{"formula": "CaPd2GaGe", "sg": "P4/nmm", "xc": "r2SCAN", "shear modulus [GPa]": 23.1, "E [GPa]": 64.3, "Poisson's coefficient ν": 0.39, "crystallographic density Dx [g/cm^3]": 7.01, "bulk modulus (K) [GPa]": 94.8, "universal elastic anisotropy index": 0.97}
{"formula": "Ag3As11", "sg": "Cm, No. 8", "xc": "r2SCAN+rVV10", "shear modulus [GPa]": 21.9, "E [GPa]": 56.7, "Poisson's coefficient ν": 0.30, "crystallographic density Dx [g/cm^3]": 5.57, "bulk modulus (K) [GPa]": 45.1, "universal elastic anisotropy index": 0.70}
{"formula": "V4Al2CN", "sg": "P-3m1, No. 164", "xc": "r2SCAN", "shear modulus [GPa]": 138, "E [GPa]": 333, "Poisson's coefficient ν": 0.21, "crystallographic density Dx [g/cm^3]": 5.05, "bulk modulus (K) [GPa]": 189, "universal elastic anisotropy index": 0.12}
{"formula": "ordered W0.5Mo0.5O3", "sg": "Amm2, No. 38", "xc": "r2SCAN", "shear modulus [GPa]": 60, "E [GPa]": 155}
{"formula": "Ti3Fe5ZnSn3", "sg": "P3m1, No. 156", "xc": "r2SCAN+rVV10", "shear modulus [GPa]": 68, "E [GPa]": 175}
{"formula": "CePdSn", "sg": "P-62m", "xc": "r2SCAN", "shear modulus [GPa]": 42.3, "E [GPa]": 110, "Poisson's coefficient ν": 0.29, "crystallographic density Dx [g/cm^3]": 8.66, "bulk modulus (K) [GPa]": 88.6, "universal elastic anisotropy index": 0.12}
{"formula": "Tb6Co2Ga", "sg": "Immm, No. 71", "xc": "r2SCAN", "shear modulus [GPa]": 28.1, "E [GPa]": 72.0, "Poisson's coefficient ν": 0.28, "crystallographic density Dx [g/cm^3]": 8.65, "bulk modulus (K) [GPa]": 55.0, "universal elastic anisotropy index": 0.03}
{"formula": "Ba2Mn2Bi2O", "sg": "P63/mmc", "xc": "r2SCAN+rVV10", "shear modulus [GPa]": 27.2, "E [GPa]": 67.9, "Poisson's coefficient ν": 0.25, "crystallographic density Dx [g/cm^3]": 6.85, "bulk modulus (K) [GPa]": 44.4, "universal elastic anisotropy index": 0.24}